Crystal & Symmetry & Functional & Remark & Result \\
\hline
Ag2HgS2SnTe2 & C2 & r2SCAN with spin–orbit coupling & The undoped crystal's own electrons and holes change the coefficient by 10 μV/K or more up to 10¹⁸ per cm³ at 300 K, up to 10¹⁹ at 600 K and up to 10²⁰ at 900 K, and the second set's often at heavier doping and lower temperature too. Those values, of which some even have their sign reversed, hang on the gap, and on giving electrons and holes the same relaxation time. r2SCAN usually makes a gap too narrow. HSE06 gives these bands a gap of 0.58 eV & σ$_{3}$/τ (undoped, 300 K) 0.026 ×10¹⁸ per Ω m s; σ$_{3}$/τ (undoped, 600 K) 0.41 ×10¹⁸ per Ω m s; σ$_{3}$/τ (undoped, 900 K) 1.4 ×10¹⁸ per Ω m s \\
ordered Cd$_{0.75}$Zn$_{0.25}$Te & P$\bar{4}$3m, cubic & r2SCAN with spin–orbit coupling & - & intrinsic σ/τ at 600 K 0.00011 ×10¹⁸ per Ω m s; intrinsic σ/τ at 900 K 0.0063 ×10¹⁸ per Ω m s \\
La$_{6}$Ge$_{3}$S$_{14}$ & P3, trigonal & r2SCAN with spin–orbit coupling & - & intrinsic σ/τ at 900 K 0.00066 ×10¹⁸ per Ω m s \\
Hg$_{3}$BeSe$_{4}$ & I$\bar{4}$2m, tetragonal & HSE06 with spin–orbit coupling & - & intrinsic σ/τ at 600 K 0.0030 ×10¹⁸ per Ω m s; intrinsic σ/τ at 900 K 0.059 ×10¹⁸ per Ω m s \\
Sr2TeS & R-3m & r2SCAN with spin–orbit coupling & - & a-axis electrical conductivity per relaxation time σ/τ of the undoped material at 900 K 0.00011 ×10¹⁸ per Ω m s; intrinsic σ/τ along c at 900 K 7.7e-05 ×10¹⁸ per Ω m s \\
Ba$_{4}$RhSbO$_{8}$ & Cmmm, orthorhombic & HSE06 with spin–orbit coupling & - & intrinsic σ/τ at 900 K 0.00015 ×10¹⁸ per Ω m s \\
Tb$_{2}$MgGe$_{2}$ & P4/mbm, tetragonal & DFT-HSE06 & - & a-axis electrical conductivity per relaxation time σ/τ of the undoped material at room temperature 120 ×10¹⁸ per Ω m s; a-axis electrical conductivity per relaxation time σ/τ of the undoped material at 600 K 120 ×10¹⁸ per Ω m s; a-axis electrical conductivity per relaxation time σ/τ of the undoped material at 900 K 120 ×10¹⁸ per Ω m s; intrinsic σ/τ along c at room temperature 240 ×10¹⁸ per Ω m s; intrinsic σ/τ along c at 600 K 240 ×10¹⁸ per Ω m s; intrinsic σ/τ along c at 900 K 240 ×10¹⁸ per Ω m s \\
high-pressure orthorhombic FeP$_{4}$ & - & r2SCAN with spin–orbit coupling & The undoped crystal's own electrons and holes change the coefficient by 10 μV/K or more up to 10¹⁸ per cm³ at 900 K, and the second set's often at heavier doping and lower temperature too. Those values hang on the gap, and on giving electrons and holes the same relaxation time. r2SCAN usually makes a gap too narrow. HSE06 gives these bands a gap of 1.81 eV & a-axis electrical conductivity per relaxation time σ/τ of the undoped material at 600 K 0.00028 ×10¹⁸ per Ω m s; a-axis electrical conductivity per relaxation time σ/τ of the undoped material at 900 K 0.018 ×10¹⁸ per Ω m s; intrinsic b-axis conductivity per unit relaxation time (σ$_{b}$/τ) at T = 600 K 0.00017 ×10¹⁸ per Ω m s; intrinsic b-axis conductivity per unit relaxation time (σ$_{b}$/τ) at T = 900 K 0.012 ×10¹⁸ per Ω m s; intrinsic σ/τ along c at 600 K 0.00034 ×10¹⁸ per Ω m s; intrinsic σ/τ along c at 900 K 0.024 ×10¹⁸ per Ω m s \\